DFT results

With r2SCAN+rVV10, we obtain for Hf₂Sb₃ (space group P4/nmm, #129) a magnetization M of 0.00 Bohr magnetons per atom.
Calculations on Ni₄MgSb (space group F4̄3m, #216) with r²SCAN yield a V_zz(Mg) of 0.00 ×10²¹ V/m², a V_zz(Ni) of -4.60 ×10²¹ V/m², an EFG asymmetry parameter η at the Ni site of 0.00, a Ni quadrupolar coupling constant C_Q (absolute value) of 18.0 MHz, a highest ν_NQR(Ni) of 9.00 MHz and a V_zz(Sb) of 0.00 ×10²¹ V/m².
Calculations on Zn₄Zr₃Li (space group Im3̄m, #229) with r²SCAN yield a D_calc of 6.29 g/cc, an energy relative to the most stable decomposition products of 73 meV atom⁻¹, an E_coh per atom of 3.30 eV per atom and a density of states at the Fermi energy of 0.89 per eV per atom.
Calculations on Hf vacancy in 1T-HfS2 (space group P-3m1) (in the growth that favours it most) with r2SCAN+rVV10 with HSE06 band edges yield a formation energy at the VBM for charge state -4 of 8.45 eV.
With r2SCAN+rVV10, we obtain for amorphous Ta₂O₅–Al₂O₃–ZrO₂ (60.2 mol% Ta₂O₅, 25 mol% Al₂O₃, 14.8 mol% ZrO₂) (remark: a learned potential made the glass) a ⟨Z*⟩ of Al of 3.17 e, a ⟨Z*⟩ of O of -2.27 e, a ⟨Z*⟩ of Ta of 5.67 e and a ⟨Z*⟩ of Zr of 5.33 e.
With r2SCAN+rVV10, we obtain for C₄H₁₄Cl₂N₂O₆Zn (space group C2/c, #15) a hull distance of 77 meV atom⁻¹, an E_coh per atom of 4.09 eV per atom and a D_calc of 1.99 g/cc.
Calculations on Mg₄B₆O₁₃ (space group I4̄3m, #217) with r2SCAN shifted to the HSE06 gap yield a long-wavelength index of refraction of 1.62, an electronic contribution to the dielectric constant of 2.61, a refractive index at a wavelength of 589 nm of 1.63, an Abbe coefficient of 85, a threshold energy for direct absorption of 1 per micrometer of 7.44 eV and a calculated absorption onset relative to the band gap of 0.70 eV.
With DD-r2SCANH, we obtain for Dy2S3 (space group Pnma) (on the r2SCAN structure) (remark: 4f levels left out) a calculated bandgap of 1.76 eV. Experimentally, Dy2S3 (Pnma) has a band gap of 1.77 eV (orthorhombic).
Calculations on silver chromium thiophosphate (space group P2/c, #13) with r2SCAN+rVV10 yield a shortest P–S bond length of 1.97 angstrom, a shortest Cr–S bond length of 2.42 angstrom and a shortest Ag–S bond length of 2.69 angstrom.
With r2SCAN+U, we obtain for FeAlB₂O₆ (space group R3̄, #148) (600 K) a lattice contribution to the thermal conductivity parallel to a of 10 W/m-K, a phonon thermal conductivity along b of 10 W/m-K and a κ_L,c of 8.6 W/m-K.
Calculations on W₂AlCuO₈ (space group P3̄m1, #164) with PBEsol0 yield a calculated minimum vertical band gap of 4.607 eV and a median photon energy of the optical transitions of 11.02 eV.
With r²SCAN, we obtain for Ir₃WTi₄ (space group I4/mmm, #139) a heat of formation of -0.80 eV per atom.
With r²SCAN, we obtain for Sn₃Ta₃Ti₉C₈As₃ (space group Pm, #6) an average surface energy γ_avg of the Wulff particle of 0.49 J m-2, a percentage of total facet area from the dominant form in the equilibrium morphology of 79 %, a flatness of the minimum-surface-energy crystal shape of 6.86, an elongation ratio of the Wulff shape of 1.06, an equilibrium morphology sphericity of 0.52 and an E_form (5 nm NP) of -0.697 eV per atom.
With r2SCAN shifted to the HSE06 gap, we obtain for Na2AmF6 (space group P-1) a long-wavelength index of refraction of 1.58, an electronic contribution to the dielectric constant of 2.50, a refractive index at a wavelength of 589 nm of 1.61, a long-wavelength refractive-index anisotropy of 0.034, a Δn(589 nm) of 0.038 and an Abbe coefficient of 27.
With GGA-PBEsol, we obtain for Pt₂Tm (space group Fd3̄m, #227) an a-axis lattice constant of 7.542 angstrom. In experiments on it, a = 7.556 Å (MgCu2 type (C15)).
With r²SCAN, we obtain for ScPd2In3 (space group Pmc21) an atomic volume of 19.9 Å³ per atom.
Calculations on RuY₂O₅ (space group Pnma, #62) with r²SCAN yield a D_calc of 5.46 g/cc, an energy relative to the most stable decomposition products of 164 meV atom⁻¹ and an E_coh per atom of 6.34 eV per atom.
With r2SCAN with HSE06 band edges, we obtain for a substitutional oxygen impurity at the nitrogen site in WYN₃ (space group P2₁/m, #11) (Wyckoff 2e, x = 0.07, y = 0.25, z = 0.65, equilibrated with the competing phases the compound would decompose into) (remark: further charges may be stable) an energy of defect formation with the Fermi level at the gap centre of -0.04 eV.
With r2SCAN+U shifted to the HSE06 gap, we obtain for Sr3Cr2O8 (space group C2) a calculated absorption onset relative to the band gap of 0.05 eV, a threshold energy for direct absorption of 10 per micrometer of 2.50 eV, an optical absorption coefficient for vertical transitions at a wavelength of 589 nm of 0.00 per μm and an ideal solar conversion efficiency of a 0.5 micron thick PV cell without phonon-assisted absorption of 10.8 %.
With r2SCAN with spin–orbit coupling, we obtain for AuSr₂As (space group Fm3̄m, #225) (remark: The undoped crystal's own electrons and holes change the coefficient by 10 μV/K or more up to 10¹⁸ per cm³ at 600 K and up to 10¹⁹ at 900 K, and the second set's often at heavier doping and lower temperature too. Those values hang on the gap, and on giving electrons and holes the same relaxation time. r2SCAN usually makes a gap too narrow. HSE06 gives these bands a gap of 0.72 eV) a Seebeck coefficient S (undoped, DOS scattering, 600 K) of 50 μV K⁻¹ and a Seebeck coefficient S (undoped, DOS scattering, 900 K) of 32 μV K⁻¹.
Calculations on Se on As's site in monoclinic As2Se3 (space group P21/c) (site 4e at 0.37 0.2 0.76) with r2SCAN+rVV10 with HSE06 band edges yield a free-to-bound emission linewidth at 300 K (electron capture in charge state 0) of 0.36 eV.
With GGA-PBEsol, we obtain for CdRbClBr₂ (space group P2₁/m, #11) (-1.5% equibiaxial strain in (001)) (remark: without LO-TO splitting) a maximum zone-center phonon frequency (no LO-TO splitting) of 250 1/cm.
Calculations on Ge2VI6 (space group C2/m) with r2SCAN with spin–orbit coupling yield a spin magnetization μ₀M of 0.11 T.
With r²SCAN, we obtain for Ga₂Mg₆Sr (space group P4/mmm, #123) an ε″ (interband, 0.5 eV) of 77, an ε″ (interband, 0.75 eV) of 51, an ε″ (interband, 1 eV) of 34, an ε″ (interband, 1.25 eV) of 37, an ε″ (interband, 1.5 eV) of 34 and an ε″ (interband, 2 eV) of 23.
With HSE06 with r2SCAN's spin-orbit shift, we obtain for the 2D heterostructure PtO₂/PdS₂ a calculated E_g(PdS₂) of 2.21 eV and a calculated E_g(PtO₂) of 3.43 eV.
Calculations on Mn3Al (space group Pm-3m) with r²SCAN yield a shear elastic modulus of 59 GPa and a Young's modulus E of 140 GPa.
With GGA-PBEsol, we obtain for Be₂Ni₃ (space group R3̄m, #166) a D_calc of 7.12 g/cc, an energy relative to the most stable decomposition products of 28 meV atom⁻¹ and a density of states at the Fermi energy of 0.39 per eV per atom.
With r²SCAN, we obtain for SbO₂F (space group C2/c, #15) (600 K) a force from third-order IFCs as % of that from second-order IFCs at classical thermal displacements of 21, a 4ph percentage of the scattering rate of heat-carrying modes of 9 and a 100 × κ_C/(κ_P + κ_C) of 5.
Calculations on GaInF₄ (space group C2/m, #12) with r²SCAN yield a m_h* (∥ b) of 1.6 m_e and a m*_h,a of 1.9 m_e.
With r²SCAN, we obtain for a neutral gold vacancy in Au₂Sr₃ (space group R3̄, #148) (Au-rich chemical potentials) a formation energy of the unrelaxed defect of 1.87 eV.
With rMS-RPBEl, we obtain for In₄Co₂Y₃ (space group P6̄, #174) a DOS within ~0.2 eV of E_F of 0.776 states/eV per atom.
With r²SCAN, we obtain for MnCa₅P₄ (space group Cm, #8) a splitting between the top valence band and the next same-spin band of 0.02 eV.